| compound | space group | system | functional | remark | calculated band gap [eV] | experimental value |
|---|---|---|---|---|---|---|
| Hg5O4I2 | C2/m | - | HSE | - | 2.43 | - |
| Sr2ZnN2 | I4/mmm | - | DFT-LDA | - | 0.72 | - |
| In2GeSiO7 | Cm | +0.75% [100] uniaxial strain | GGA-PBEsol | - | 2.43 | - |
| zinc-blende ZnSe | F-43m | -2% uniaxial strain along [111] | HSE06@PBE | - | 2.32 | unstrained ZnSe (F-43m): band gap 2.58 eV (298 K, direct) |
| LiReAl2 | I4/mmm | - | r²SCAN | - | 0.00 | - |
| TbAu2Cd | Fm-3m | - | r²SCAN | 4f levels left out | 0.00 | - |
| Cs2TlMnCl6 | R-3m | - | r2SCAN+U | - | 0.00 | - |
| Nd2MgSnO6 | P21/c | - | r²SCAN | 4f levels left out | 4.92 | - |
| MgO | Fm-3m | +2% biaxial strain in the (111) plane, other dimensions held | HSE06@PBE | - | 6.01 | unstrained MgO (rock salt, Fm-3m): band gap 7.7 eV |
| ScGe2NbO8 | I-4 | - | GGA-PBE | - | 2.98 | - |
| Fr2CdSnPo4 | C2 | - | r²SCAN | - | 1.15 | - |
| calcium yttrium oxoborate (Ca4YO(BO3)3) | Cm | - | HSE | - | 6.25 | - |